| crystal | space group | method | remark | result |
|---|---|---|---|---|
| spinel Zr<sub>3</sub>N<sub>4</sub> | - | WC | - | cell volume V (Z = 8) 752.8 Å³ |
| Pb<sub>3</sub>Cd<sub>5</sub>S<sub>7</sub>Te | Cm | HSE06 | - | cell volume V 925.2 Å³; number of atoms in the cell 32; volume per atom 28.91 Å³ |
| TlNa<sub>5</sub>O<sub>4</sub> | Pbca | r2SCAN | - | cell volume V 1234 Å³; number of atoms in the cell 80 |
| AlAuTe<sub>2</sub> | I-42d | Hartree-Fock | - | cell volume V (Z = 4) 524.6 Å³; volume per atom 32.79 Å³ |
| AlIn<sub>2</sub>ScN<sub>4</sub> | C2/m | r2SCAN | - | cell volume V (16 atoms) 180.1 Å³; volume per atom 11.26 Å³ |
| Bi<sub>4</sub>Sc<sub>2</sub>Ba<sub>3</sub> | C2/m | r2SCAN | - | cell volume V 714.8 Å³; number of formula units Z 2; volume per atom 39.71 Å³ |
| Li2Ca2MgSiN4 | C2/m | r2SCAN | - | cell volume V (Z = 4) 459.6 Å³; volume per atom 11.49 Å³ |
| Zn<sub>3</sub>Hg<sub>3</sub>CdTe<sub>7</sub> | R3m | SevenNet-l3i5 (machine-learned potential) | - | cell volume V (hexagonal axes, 42 atoms) 1410 Å³; volume per atom 33.58 Å³ |
| anorpiment (As<sub>2</sub>S<sub>3</sub>) | - | r2SCAN+D3(BJ) | - | cell volume V (20 atoms) 492.3 Å³; volume per atom 24.62 Å³ |
| Cu<sub>2</sub>CaSiAs | I4mm | r2SCAN | - | cell volume V (Z = 2) 167.1 Å³ |
| Rh<sub>4</sub>La<sub>2</sub>P<sub>3</sub> | I-4m2 | r2SCAN | - | cell volume V (Z = 2) 322.7 Å³; volume per atom 17.93 Å³ |
| Pb2FeTaO6 | I4/m | HSE06 | not the ground state | cell volume V (Z = 2) 254.6 Å³ |